Computed values

- SnSO4 (space group Pnma): r²SCAN conventional cell volume 357.6 Å³, number of formula units Z 4
- VTi3Si2Ge2 (space group Pmmm, #47): MACE-MPA-0 (machine-learned potential) conventional cell volume (8 atoms) 119.9 Å³
- CoAl (space group P213): PET-OMat-S (machine-learned potential) conventional cell volume 96.99 Å³, number of atoms in the cell 8
- Rb4AlGa3Si2Ge2 (space group Imm2, #44): PBEsol conventional cell volume (24 atoms) 701.9 Å³
- Sb2STeI2 (space group Pmn21, #31): PET-MAD-S 1.6+D3(BJ) (machine-learned potential) conventional cell volume (Z = 2) 395.1 Å³, volume per atom 32.92 Å³
- ZrTiCu4In2 (space group P4/mmm): PET-OMat-S (machine-learned potential) conventional cell volume 127.7 Å³, number of formula units Z 1
- PtPdSi2 (space group Pmn21): PET-MAD-S 1.6 (machine-learned potential) conventional cell volume (Z = 2) 119.3 Å³, volume per atom 14.91 Å³
- RaRhCuH6 (space group P21/c, #14): r2SCAN+rVV10 conventional cell volume (36 atoms) 393.5 Å³, volume per atom 10.93 Å³
- Ta5Mn (space group P4/mmm): r²SCAN conventional cell volume 100.6 Å³, number of formula units Z 1, volume per atom 16.77 Å³
- Ruddlesden-Popper Sr2TiO4 (space group I4/mmm): r2SCAN+rVV10 conventional cell volume 188.6 Å³, number of atoms in the cell 14
- cristobalite-type BAsO4 (space group I-4): PBEsol conventional cell volume 139.3 Å³, number of atoms in the cell 12, volume per atom 11.61 Å³
- VTaC2 (space group R-3m, #166): MACE-MPA-0 (machine-learned potential) conventional cell volume (hexagonal axes) 121.6 Å³, number of atoms in the cell 12, volume per atom 10.14 Å³
- rock-salt CeS: PBE conventional cell volume 184.4 Å³, number of formula units Z 4
- Sr2TeI2 (space group R-3m, #166): r2SCAN+rVV10 conventional cell volume (hexagonal axes, 15 atoms) 632.1 Å³
- PdZn7 (space group Fm-3m, #225): r²SCAN conventional cell volume (32 atoms) 444.9 Å³
- HfNi2Si3 (space group I4/mmm, #139): r²SCAN conventional cell volume 330.0 Å³, number of formula units Z 4